compound; symmetry; system; method; remark; electron effective mass m* [m₀]
RaHCl; P4/nmm; -; r²SCAN+rVV10; -; 0.52
Fr₂Cs₃NaH₆; Cm; -; HISS; -; 0.45
Mg₂TeSe; P3m1; -; r²SCAN+rVV10; -; 0.23
α-CsReO₄; I4₁/amd; -; DFT-r2SCAN; -; 3.50
C30H30O6S2; C2; -; r²SCAN+rVV10; -; 12.00
GaIrCl₆; C2; -; r²SCAN+rVV10; -; 3.40
BeZnTe₂; Pm; ordering with Pm symmetry, 58% of pairs unlike; DFT (LDA); doubtful; 0.37
Mg₂CoWO₆; R3; -; r²SCAN+U; -; 2.60
CsNdTe₂; R-3m; -; r²SCAN+rVV10; -; 0.47
CaZnO₂; Pmmn; biaxially strained by +2.4% in the (001) plane; DFT-PBEsol; -; 0.30
BeMg3Se4; I-42m; -; DFT (LDA); -; 0.17
C12H12N2Te2; P-1; +2.4% uniaxial strain along [001], other dimensions held; rVV10; -; 0.96
PbHg3CdZn4Sn3O16; P2; -; HSE06 with spin-orbit coupling where it matters, over all directions; -; 0.21
vacancy-ordered double perovskite Rb₂TeBr₆; Fm-3m; -; PBEsol+SOC; -; 0.42
LiBaSF; P4/nmm; -; DFT-r2SCAN; -; 0.80
HgTlN₃O₆; R3; -; SG4; -; 0.40
CsAg₃Se₂; P-3m1; -; DFT-PBEsol; -; 0.41
Mn₃Rh₂Se₈; C2/m; -; DFT-r2SCAN; -; 0.69
HgNpSnCl6; P312; -; r²SCAN+rVV10; -; 38.00
TaSbO₅; P4/n; -; DFT-r2SCAN; -; 0.54
In₃Al₄As₇; R3m; -; DFT-PBEsol; -; 0.05
CaCmV₂O₆; Pc; -; r²SCAN+U; -; 3.00
Zr₄O₄TeS₃; I4mm; -; DFT-r2SCAN; -; 0.43
Na₄PbS₄; P-42₁c; -; DFT-r2SCAN; -; 0.65
Sr₂Sn₃O₈; C2/m; -; DFT-r2SCAN; -; 0.37
ScAgSe₂; P-3m1; +2.25% equibiaxial strain in (10-10), other strain components zero; mBEEF; doubtful; 0.82
CsRb₃Br₄; Cmmm; -; r²SCAN+rVV10; -; 0.39
RbInOSe; Pmc2₁; -; r²SCAN+rVV10; -; 0.30
C₁₄H₁₁BrO₂S; P2₁; -; r²SCAN+rVV10; -; 17.00
YbCN₂; Pnma; -; DFT-r2SCAN; -; 0.66
C₃₄H₂₂S₄; C2/m; -; r²SCAN+rVV10; -; 3.20
C₇H₁₃N₃O₅; P2₁; -; r²SCAN+rVV10; -; 15.00